Calculated properties

Q: What does vdW-DF-cx give for HT-CoLiO2?
A: The unit cell volume (hexagonal axes, 12 atoms) is 95.88 Å³ and the volume per atom is 7.990 Å³.

Task: estimate the DFT-PBEsol result for AlInN6Sc4 (space group Cm).
Answer: unit cell volume (24 atoms) 263.7 Å³

Q: What does r²SCAN+rVV10 give for CsLaO6Ti2 (space group Pm-3m)?
A: The unit cell volume (40 atoms) is 499.6 Å³ and the volume per atom is 12.49 Å³.

Task: estimate the DFT-PBEsol result for FNTh (space group R-3m).
Answer: unit cell volume (hexagonal axes, Z = 6) 276.0 Å³ and volume per atom 15.33 Å³

Q: What does r²SCAN+rVV10 give for O3SnZr (space group Pca21)?
A: The unit cell volume is 302.2 Å³ and the number of atoms in the cell is 20.

Q: What does PET-MAD-S 1.6 (machine-learned potential) give for rocksaline MgMoN2?
A: The unit cell volume (8 atoms) is 76.98 Å³.

Task: estimate the DFT-r2SCAN result for CoNiPb2Zr2 (space group P-4m2).
Answer: unit cell volume (Z = 1) 120.2 Å³ and volume per atom 20.03 Å³

Q: What does DFT-r2SCAN give for Sc2FeGa (space group Fm-3m)?
A: The unit cell volume is 288.5 Å³, the number of formula units Z is 4 and the volume per atom is 18.03 Å³.